Simulation summary

| Compound | Space group | Theory | Remark | Result |
|---|---|---|---|---|
| RhOSe | R$\bar{3}$m, #166 | r2SCAN+rVV10 | - | cell volume V (hexagonal axes, 18 atoms) 269.1 Å³; volume per atom 14.95 Å³ |
| V-Fe-Co-Ga compound VFeCoGa | F$\bar{4}$3m, #216 | DFT (r2SCAN) | - | cell volume V 189.8 Å³; number of formula units Z 4 |
| Sr2CaBr6 | C2/m | rev-vdW-DF2 | - | cell volume V 608.9 Å³; number of atoms in the cell 18; volume per atom 33.83 Å³ |
| Zn$_2$SbTe | Amm2, #38 | rev-vdW-DF2 | - | cell volume V (Z = 2) 192.9 Å³ |
| potassium barium uranium oxide (KBaUO$_4$) | I4mm, #107 | r2SCAN+U | - | cell volume V 256.5 Å³; number of formula units Z 2; volume per atom 18.32 Å³ |
| Cu$_3$Se$_2$Cl$_2$ | I2$_1$3, #199 | DFT-PBEsol | - | cell volume V 606.2 Å³; number of formula units Z 4 |
| lithium nitride (LiN$_2$) | P6$_3$/mmc, #194 | rev-vdW-DF2 | - | cell volume V 58.20 Å³; number of atoms in the cell 6 |
| Zr-Ni compound Zr$_7$Ni$_6$ | R$\bar{3}$m, #166 | EAM (force field) | - | cell volume V (hexagonal axes, Z = 3) 629.4 Å³ |
| ferroelectric LiNbO$_3$ | R3c, #161 | DFT-PBEsol | - | cell volume V (hexagonal axes) 315.7 Å³; number of formula units Z 6 |
| TiZrInGa | P4mm | OFR2 | - | cell volume V 73.39 Å³; number of atoms in the cell 4; volume per atom 18.35 Å³ |
| In$_3$GaTe$_3$Se | Pm, #6 | MACE-MPA-0+D3(BJ) (machine-learned potential) | - | cell volume V (16 atoms) 519.9 Å³ |
| iridium bismuth sulfide (IrBiS) | P2$_1$3, #198 | hybrid DFT (HSE06) | - | cell volume V (Z = 4) 232.1 Å³ |
| PbSe2 | I4/mcm | sX-LDA | - | cell volume V (Z = 4) 310.9 Å³; volume per atom 25.91 Å³ |
| In6W5O24 | P2 | DFT (r2SCAN) | - | cell volume V (Z = 1) 431.6 Å³; volume per atom 12.33 Å³ |
| CoNiB2 | Pmn21 | optB86b-vdW | - | cell volume V 62.84 Å³; number of formula units Z 2; volume per atom 7.854 Å³ |
| manganese gallium sulfide (Mn$_2$Ga$_2$S$_5$) | P$\bar{3}$m1, #164 | r2SCAN+rVV10 | not the ground state | cell volume V (9 atoms) 179.1 Å³ |